CaYPd4Ga2 (No. 187), neutral yttrium-on-gallium antisite, relative to the pure elements, supercell of 32 atoms by vdW-DF3-opt1 (remark: doubtful: it includes the strain energy of another functional's geometry) -> formation energy 0.40 eV
YScAg4 (Cmmm), neutral Sc-on-Ag antisite (next to 5 Ag, 3 Sc and 2 Y), 36-atom cell, from the pure elements by r2SCAN -> formation energy 1.19 eV
Mg5CuNi2O8 (No. 123), neutral vacancy on the oxygen sublattice (next to 2 Mg and 4 Ni), relative to the pure elements, supercell of 32 atoms by PBEsol (remark: doubtful) -> formation energy 3.04 eV
pyrite-type PdN2 (Pa-3), neutral Li interstitial, 48-atom cell, Pd-rich by PBEsol -> formation energy 0.86 eV
FePt3Ni8 (No. 10), neutral iron-on-platinum antisite (next to 2 Fe and 10 Ni), relative to the pure elements, supercell of 24 atoms by r2SCAN -> formation energy 0.42 eV
In3GaAs4 (No. 115), neutral arsenic self-interstitial, relative to the pure elements, supercell of 32 atoms by r2SCAN -> formation energy 2.86 eV
Au5Cu3 (Cmmm), neutral Au vacancy (site 2 of 3), 32-atom cell, Au-rich by PBEsol -> formation energy 1.08 eV
CaF2-type PtAl2, neutral vacancy on the aluminum sublattice, Al-rich limit by r2SCAN -> formation energy 2.47 eV